crystal & space group & method & unscreened free-electron (Drude) plasma energy [eV] & unscreened plasma energy (minimum over polarisation directions) [eV] & first (lowest) plasmon energy [eV] & solar absorptance of an opaque sample [%] & daylight transmittance of a 10 nm film [%] & hyperbolic window width [eV] \\
\hline
Mg$_{3}$NbRh$_{4}$ & Pmmm & DFT-r2SCAN & 3.77 & 3.25 & 14.61 & 42 & 19 & 0.00 \\